First-principles data

At the G₀W₀@r²SCAN level, neodymium orthoborate (#62) (remark: 4f levels left out) shows a calculated minimum direct G0W0 band gap without excitonic effects of 7.61 eV. According to G₀W₀@r²SCAN, K11In(PO4)4 (P1) has a calculated minimum direct G0W0 band gap without excitonic effects of 6.78 eV.